Calculations on MgCd2Te3 [Cm] with PET-MAD-S 1.6 (machine-learned potential) yield a unit-cell volume of 415.6 Å³, a number of atoms in the cell of 12 and a volume per atom of 34.64 Å³.
With DFT-PBE, we obtain for the Ti-Ta-Al compound Ti2TaAl [Fm-3m] a unit-cell volume (Z = 4) of 269.8 Å³.
Calculations on Hf2TiC2N [P3m1] with PET-OMAD-S (machine-learned potential) yield a unit-cell volume (Z = 1) of 67.44 Å³ and a volume per atom of 11.24 Å³.
Calculations on ice XI (H2O) with MACE-MPA-0+D3(BJ) (machine-learned potential) yield a unit-cell volume of 229.6 Å³ and a number of formula units Z of 8.
With MACE-MPA-0 (machine-learned potential), we obtain for the platinum nickel germanide PtNiGe2 [Pmc21] a unit-cell volume (8 atoms) of 122.4 Å³ and a volume per atom of 15.30 Å³.
With DFT-r2SCAN, we obtain for RbIF6 [R-3] a unit-cell volume (hexagonal axes, Z = 3) of 404.6 Å³.
Calculations on La3PAs2 [Immm] with DFT-r2SCAN yield a unit-cell volume of 350.3 Å³ and a number of atoms in the cell of 12.
Calculations on the lutetium niobium oxide LuNb11O29 [P1] with DFT-HSE06 yield a unit-cell volume of 576.1 Å³ and a number of atoms in the cell of 41.